{"formula": "Al₂CS", "sg": "I4̄2d", "xc": "DFT-PBEsol", "volume [Å³ per atom]": 15.2}
{"formula": "YAlTeO6", "sg": "P-31c", "xc": "r2SCAN+SOC", "valence spin splitting [meV]": 0.00, "valence spin splitting coefficient α [eV Å]": 0.00, "conduction spin splitting [meV]": 0.00, "conduction spin splitting coefficient α [eV Å]": 0.00}
{"formula": "C2H5IN6PbS", "sg": "P21/c", "xc": "r2SCAN+rVV10", "electron mass (at 23° from [101]) [m_e]": 2.0, "electron mass (along b) [m_e]": 2.4, "electron mass (at 7° from [10−1]) [m_e]": 5.3}
{"formula": "Si/Ge₀.₉₃₇₅Sn₀.₀₆₂₅ on Si₀.₈₄₃₇₅Ge₀.₁₅₆₂₅(001)", "xc": "HSE06+SOC", "electron barrier from the first layer into the second [eV]": 0.449, "hole barrier from the first layer into the second [eV]": -1.12, "calculated first layer's gap [eV]": 1.03, "calculated second layer's gap [eV]": 0.356}
{"formula": "CsGeSbCl6", "sg": "P312", "xc": "DFT-PBEsol", "formation energy [eV per atom]": -1.17}
{"formula": "dilithium hydroxide chloride", "sg": "Pnma", "xc": "DFT (r2SCAN)", "quadrupole coupling size (O) [MHz]": 7.71, "highest NQR line (O) [MHz]": 2.31, "field gradient Vzz (H) [×10²¹ V/m²]": 4.32, "field gradient's asymmetry (H)": 0.00, "quadrupole coupling size (H) [MHz]": 0.298, "highest NQR line (H) [MHz]": 0.224}
{"formula": "Ti6C3O2N", "sg": "C2/m", "xc": "DFT (r2SCAN)", "plasma frequency [eV]": 4.29, "rms Fermi velocity [×10⁵ m/s]": 4.80, "resistivity times mean free path [×10⁻¹⁶ Ω m²]": 13.6, "lowest plasma frequency [eV]": 3.15, "highest plasma frequency [eV]": 4.88, "resistivity times mean free path along best axis [×10⁻¹⁶ Ω m²]": 11.0}
{"formula": "(CH₆N₃)(BF₄)", "sg": "R3m", "xc": "r2SCAN+rVV10", "energy above hull [meV/atom]": 8, "cohesive energy [eV/atom]": 4.41, "density [g/cm³]": 1.89}